Simulation summary

HSE06 + SOC run on orthorhombic AuNa2As (Cmcm), mobile electrons finished: thermopower at 300 K for a doping level of 1e+18 cm⁻³ = -390 uV/K, thermopower at 300 K for a doping level of 1e+19 cm⁻³ = -202 uV/K, thermopower at 300 K for a doping level of 1e+20 cm⁻³ = -66 uV/K
r2SCAN + SOC run on triclinic Ag2BaGeSeS3 (P1), p-type carriers (remark: The undoped crystal's own electrons and holes change the coefficient by 10 μV/K or more up to 10¹⁸ per cm³ at 900 K, and the second set's often at heavier doping and lower temperature too. Those values hang on the gap, and on giving electrons and holes the same relaxation time. r2SCAN usually makes a gap too narrow. HSE06 gives these bands a gap of 1.46 eV) finished: thermopower at 300 K for a doping level of 1e+18 cm⁻³ = 396 uV/K, thermopower at 300 K for a doping level of 1e+19 cm⁻³ = 206 uV/K, thermopower at 300 K for a doping level of 1e+20 cm⁻³ = 66 uV/K
HSE06 + SOC run on orthorhombic RhTaGe (Pnma), mobile electrons finished: thermopower at 300 K for a doping level of 1e+18 cm⁻³ = 15 uV/K, thermopower at 300 K for a doping level of 1e+19 cm⁻³ = 15 uV/K, thermopower at 300 K for a doping level of 1e+20 cm⁻³ = 10 uV/K, thermopower at 300 K for a doping level of 1e+21 cm⁻³ = -17 uV/K
HSE06 + SOC run on cubic double perovskite WCaSr2O6, mobile electrons finished: thermopower at 300 K for a doping level of 1e+18 cm⁻³ = -652 uV/K, thermopower at 300 K for a doping level of 1e+19 cm⁻³ = -454 uV/K, thermopower at 300 K for a doping level of 1e+20 cm⁻³ = -262 uV/K, thermopower at 300 K for a doping level of 1e+21 cm⁻³ = -99 uV/K
r2SCAN + SOC run on monoclinic LaCaSrSbO6 (Pc), mobile electrons finished: thermopower at 300 K for a doping level of 1e+18 cm⁻³ = -435 uV/K, thermopower at 300 K for a doping level of 1e+19 cm⁻³ = -242 uV/K, thermopower at 300 K for a doping level of 1e+20 cm⁻³ = -86 uV/K, thermopower at 300 K for a doping level of 1e+21 cm⁻³ = -35 uV/K
HSE06 + SOC run on tetragonal Ir5Ta4Sb5 (I-4), p-type carriers finished: thermopower at 300 K for a doping level of 1e+18 cm⁻³ = 613 uV/K, thermopower at 300 K for a doping level of 1e+19 cm⁻³ = 415 uV/K, thermopower at 300 K for a doping level of 1e+20 cm⁻³ = 222 uV/K, thermopower at 300 K for a doping level of 1e+21 cm⁻³ = 58 uV/K
HSE06 hybrid DFT run on ErAgPb (P-62m), electrons finished: thermopower at 300 K for a doping level of 1e+18 cm⁻³ = -11 uV/K, thermopower at 300 K for a doping level of 1e+19 cm⁻³ = -11 uV/K, thermopower at 300 K for a doping level of 1e+20 cm⁻³ = -12 uV/K, thermopower at 300 K for a doping level of 1e+21 cm⁻³ = -4 uV/K
HSE06 + SOC run on triclinic C16H20FeN14S2 (P-1), p-type carriers (remark: The holes are so heavy that they may hop rather than move in bands, which the calculation assumes) finished: thermopower at 300 K for a doping level of 1e+18 cm⁻³ = 724 uV/K, thermopower at 300 K for a doping level of 1e+19 cm⁻³ = 525 uV/K, thermopower at 300 K for a doping level of 1e+20 cm⁻³ = 326 uV/K
HSE06 + SOC run on Sr4GaTaO8 (Cmmm), electrons finished: thermopower at 300 K for a doping level of 1e+18 cm⁻³ = -539 uV/K, thermopower at 300 K for a doping level of 1e+19 cm⁻³ = -343 uV/K, thermopower at 300 K for a doping level of 1e+20 cm⁻³ = -160 uV/K, thermopower at 300 K for a doping level of 1e+21 cm⁻³ = -62 uV/K
HSE06 hybrid DFT run on rhombohedral TmTlS2 (R-3m), p-type carriers finished: thermopower at 300 K for a doping level of 1e+18 cm⁻³ = 371 uV/K, thermopower at 300 K for a doping level of 1e+19 cm⁻³ = 184 uV/K, thermopower at 300 K for a doping level of 1e+20 cm⁻³ = 56 uV/K
HSE06 + SOC run on CaZnSbF (P4/nmm), holes finished: thermopower at 300 K for a doping level of 1e+18 cm⁻³ = 466 uV/K, thermopower at 300 K for a doping level of 1e+19 cm⁻³ = 272 uV/K, thermopower at 300 K for a doping level of 1e+20 cm⁻³ = 133 uV/K, thermopower at 300 K for a doping level of 1e+21 cm⁻³ = 56 uV/K
r2SCAN + SOC run on Cd(OH)Cl (P63mc), electrons finished: thermopower at 300 K for a doping level of 1e+18 cm⁻³ = -350 uV/K, thermopower at 300 K for a doping level of 1e+19 cm⁻³ = -166 uV/K, thermopower at 300 K for a doping level of 1e+20 cm⁻³ = -45 uV/K
r2SCAN + SOC run on orthorhombic Sb2O6S (P21212), p-type carriers finished: thermopower at 300 K for a doping level of 1e+18 cm⁻³ = 699 uV/K, thermopower at 300 K for a doping level of 1e+19 cm⁻³ = 501 uV/K, thermopower at 300 K for a doping level of 1e+20 cm⁻³ = 305 uV/K, thermopower at 300 K for a doping level of 1e+21 cm⁻³ = 121 uV/K
r2SCAN + SOC run on monoclinic TiSrO3 (P21/m), mobile electrons (remark: The electrons are so heavy that they may hop rather than move in bands, which the calculation assumes) finished: thermopower at 300 K for a doping level of 1e+18 cm⁻³ = -722 uV/K, thermopower at 300 K for a doping level of 1e+19 cm⁻³ = -524 uV/K, thermopower at 300 K for a doping level of 1e+20 cm⁻³ = -329 uV/K, thermopower at 300 K for a doping level of 1e+21 cm⁻³ = -154 uV/K
HSE06 + SOC run on hexagonal In2Sr (P63/mmc), mobile electrons finished: thermopower at 300 K for a doping level of 1e+18 cm⁻³ = -22 uV/K, thermopower at 300 K for a doping level of 1e+19 cm⁻³ = -22 uV/K, thermopower at 300 K for a doping level of 1e+20 cm⁻³ = -23 uV/K, thermopower at 300 K for a doping level of 1e+21 cm⁻³ = -31 uV/K
r2SCAN + SOC run on cubic PtSrSi (P213), p-type carriers (remark: The undoped crystal's own electrons and holes change the coefficient by 10 μV/K or more up to 10²¹ per cm³ at 300 K, up to 10²¹ at 600 K and up to 10²¹ at 900 K, and the second set's often at heavier doping and lower temperature too. Those values hang on the overlap, and on giving electrons and holes the same relaxation time. HSE06 gives these bands no gap) finished: thermopower at 300 K for a doping level of 1e+18 cm⁻³ = 7 uV/K, thermopower at 300 K for a doping level of 1e+19 cm⁻³ = 7 uV/K, thermopower at 300 K for a doping level of 1e+20 cm⁻³ = 7 uV/K, thermopower at 300 K for a doping level of 1e+21 cm⁻³ = 7 uV/K
HSE06 + SOC run on SrAgScTe3 (P21/m), holes finished: thermopower at 300 K for a doping level of 1e+18 cm⁻³ = 393 uV/K, thermopower at 300 K for a doping level of 1e+19 cm⁻³ = 206 uV/K, thermopower at 300 K for a doping level of 1e+20 cm⁻³ = 78 uV/K, thermopower at 300 K for a doping level of 1e+21 cm⁻³ = 26 uV/K
r2SCAN + SOC run on rhombohedral K3B12H12I (R-3m), p-type carriers finished: thermopower at 300 K for a doping level of 1e+18 cm⁻³ = 703 uV/K, thermopower at 300 K for a doping level of 1e+19 cm⁻³ = 505 uV/K, thermopower at 300 K for a doping level of 1e+20 cm⁻³ = 307 uV/K, thermopower at 300 K for a doping level of 1e+21 cm⁻³ = 109 uV/K
r2SCAN + SOC run on Sb2S3 (P-1), electrons finished: thermopower at 300 K for a doping level of 1e+18 cm⁻³ = -470 uV/K, thermopower at 300 K for a doping level of 1e+19 cm⁻³ = -275 uV/K, thermopower at 300 K for a doping level of 1e+20 cm⁻³ = -110 uV/K, thermopower at 300 K for a doping level of 1e+21 cm⁻³ = -32 uV/K